First-principles data

| Compound | Symmetry | Case | Method | Remark | Result |
|---|---|---|---|---|---|
| Zr2As | I4/mmm | - | DFT-r2SCAN | - | mean Bader basin volume (Zr) 16.8 Å³; mean Bader basin volume (As) 25.5 Å³ |
| alpha-Al₂O₃ | - | Na-on-Al substitution (NaAl) | DD-RSH-CAM | further charges may be stable | transition level below conduction band (0/-1) 8.05 eV; transition level above valence band (-1/-2) 3.01 eV; transition level below conduction band (-1/-2) 7.04 eV |
| MgCd2ZnO4 | Imma | - | DFT-r2SCAN | - | mean electron mass 0.21 m_e |
| MnCrB2 | Amm2 | - | PET-OMat-S (machine-learned potential) | - | energy of formation -0.50 eV/atom |
| ScMoN3 | Ama2 | +4.5% biaxial strain in the (100) plane | DFT-HSE06 | - | lattice constant a 3.453 Å; lattice constant b 14.93 Å; lattice constant c 5.299 Å; density 4.448 g/cm³; mean distance to the nearest neighbour 1.896 Å; shortest distance from N to its first shell of neighbours 1.771 Å |
| LiLu₂RuO₆ | C2/m | in the unit cell of LiLa₂RuO₆ | PBEsol+DMFT | - | largest lasting moment of a d shell in the paramagnet 2.367 μB; largest instantaneous moment of a d shell 2.680 μB |
| RbYCoCl6 | C2 | - | DFT-HSE06 | - | calculated least direct gap 4.67 eV |
| K₆ReP₄ | P6₃mc | - | DFT-r2SCAN | - | magnon bandwidth 71 meV |
| CsMgVO₄ | P2₁/m | - | DFT-r2SCAN | - | mean electron mass 5.00 m_e |
| Mg₃MnPd₁₂ | P4/mmm | - | DFT-r2SCAN | - | nearest neighbours (Mn–Pd) 2.75 Å; nearest neighbours (Pd–Pd) 2.75 Å; nearest neighbours (Mg–Pd) 2.77 Å |
| Sr2CaIn2As4 | C2/m | holes | HSE06+SOC | - | Seebeck coefficient at 600 K (doping 1e+18 per cm³) 573 μV/K; Seebeck coefficient at 600 K (doping 1e+19 per cm³) 381 μV/K; Seebeck coefficient at 600 K (doping 1e+20 per cm³) 192 μV/K; Seebeck coefficient at 600 K (doping 1e+21 per cm³) 70 μV/K |
| SrPt₂ZnAl | I4̄m2 | - | DFT-r2SCAN | - | elastic constant (C11) 131 GPa; elastic constant (C12) 66.9 GPa; elastic constant (C13) 93.0 GPa; elastic constant (C33) 147 GPa; elastic constant (C44) 35.6 GPa; elastic constant (C66) 22.3 GPa |
| Ti₄IrAu | P4/mmm | - | PET-OMat-S (machine-learned potential) | - | lowest optical phonon at the zone centre (negative if imaginary) 66.51 cm⁻¹ |
| C₁₂H₂₂N₂O₂S₂ | P1̄ | - | r2SCAN+rVV10 | - | quadrupole coupling size (N) 4.38 MHz; highest NQR line (N) 3.30 MHz; field gradient Vzz (S) -26.1 ×10²¹ V/m²; field gradient's asymmetry (S) 0.62; quadrupole coupling size (S) 43.8 MHz; highest NQR line (S) 23.3 MHz |
| FePt₆ | Immm | - | EAM (force field) | - | bulk modulus 275 GPa |
| ordered CuAlS₀.₅Te₁.₅ | C2 | - | DFT (LDA) | - | hole mass (harmonic mean over directions) 0.279 m_e |